Calculated properties

Formula & Space group & Theory & e-ph coupling constant & Electronic MFP λ$_{e}$ (T = 300 K) [nm] \\
\hline
MoPdTiZr & F$\bar{4}$3m, no. 216 & r2SCAN meta-GGA & 0.116 & 15.70 \\
CuInSn & F$\bar{4}$3m, no. 216 & r2SCAN meta-GGA & 0.415 & 13.52 \\